Calculated properties

Compound  Space group  Theory  Result
hcp aluminum  P6_3/mmc  CHGNet 0.3.0 (machine-learned potential)  unit cell volume (2 atoms) 33.24 Å³
In8SeS7  Cm  PBEsol  volume of the unit cell 744.4 Å³; number of formula units Z 2; volume per atom 23.26 Å³
Pt5Pb  Cmmm  PET-OMat-S (machine-learned potential)  unit cell volume (Z = 2) 202.8 Å³
Be2Si2Bi3Sb  C2  PBEsol  conventional cell volume 417.1 Å³; number of atoms in the cell 16
HfSn2O6  Pnnm  r²SCAN  volume of the conventional unit cell (18 atoms) 220.7 Å³
BaPd2  P63/mmc  r²SCAN  unit cell volume 260.0 Å³; number of atoms in the cell 12
MgAgCd2Te4  Ama2  PET-MAD-S 1.6 (machine-learned potential)  unit-cell volume 1080 Å³; number of formula units Z 4
MgBe2Te3  Cmc2_1  r²SCAN  cell volume V 623.0 Å³; number of formula units Z 4; volume per atom 25.96 Å³
FeNbS2Se2  P-6m2  optB86b-vdW  unit cell volume (Z = 1) 113.0 Å³
TaMoZn4  F-43m  SevenNet-0 (machine-learned potential)  cell volume 349.3 Å³; number of formula units Z 4
GdCuO3  R-3c  r2SCAN+U  unit cell volume (hexagonal axes, 30 atoms) 326.4 Å³; volume per atom 10.88 Å³
Sc2Au3P4  P-1  r2SCAN+rVV10  volume of the unit cell (Z = 8) 1503 Å³; volume per atom 20.88 Å³
TaIrSi  Pnma  PET-OMAD-S (machine-learned potential)  unit cell volume 174.4 Å³; number of formula units Z 4; volume per atom 14.54 Å³
BiInP2  R3m  PET-OMAD-S (machine-learned potential)  unit cell volume (hexagonal axes, Z = 3) 268.9 Å³
Bi2STeI2  P3m1  HSE06+D3  cell volume V (6 atoms) 216.4 Å³
Bi2IrO7  Pc  r2SCAN+rVV10  volume of the conventional unit cell (Z = 2) 250.8 Å³
CsNaLi2Te2  P4mm  PBEsol  unit cell volume 189.7 Å³; number of atoms in the cell 6; volume per atom 31.61 Å³
copper(I) tetrabromoaluminate (CuAlBr4)  I-4  HSE06  unit cell volume 384.0 Å³; number of formula units Z 2
half-Heusler VFeSb  -  r2SCAN+rVV10  volume of the conventional unit cell (Z = 4) 196.3 Å³; volume per atom 16.36 Å³
YScAlInN4  Pmm2  PBE  unit cell volume 97.83 Å³; number of atoms in the cell 8; volume per atom 12.23 Å³
Pb2HgS2Se  P1  HSE06  unit cell volume 167.5 Å³; number of atoms in the cell 6
Co3Fe  Pm-3m  SCAN  volume of the conventional unit cell 43.78 Å³; number of atoms in the cell 4
Hf3Co2Ru2Si5  Pmm2  BEEF-vdW  volume of the conventional unit cell (Z = 1) 195.7 Å³
TiNbN2  R-3m  r²SCAN  unit-cell volume (hexagonal axes, 12 atoms) 121.2 Å³